DFT results

SrCrIrO6 (space group No. 149) was studied in r2SCAN shifted to the HSE06 gap, where its computed onset above band gap equals 0.04 eV, its onset of direct absorption at 10 per μm equals 1.74 eV and its efficiency of an ideal solar cell 0.5 μm thick by direct absorption equals 27.6 %.

Within r2SCAN+U shifted to the HSE06 gap, TlFePaO5 (space group P-1) is found to have a computed onset above band gap of 0.15 eV, an onset of direct absorption at 10 per μm of 1.33 eV, a direct absorption at 589 nm of 0.52 per μm and an efficiency of an ideal solar cell 0.5 μm thick by direct absorption of 21.9 %.

ZnCr5S8 (space group I-4m2) was studied in r2SCAN shifted to the HSE06 gap, where its computed onset above band gap equals 0.59 eV, its onset of direct absorption at 10 per μm equals 2.06 eV, its direct absorption at 589 nm equals 8.9 per μm and its efficiency of an ideal solar cell 0.5 μm thick by direct absorption equals 16.6 %.

Within r2SCAN shifted to the HSE06 gap, MnNpO4(OH)2 (space group No. 2) is found to have a computed onset above band gap of 0.13 eV, an onset of direct absorption at 10 per μm of 2.70 eV, a direct absorption at 589 nm of 0.00 per μm and an efficiency of an ideal solar cell 0.5 μm thick by direct absorption of 16.5 %.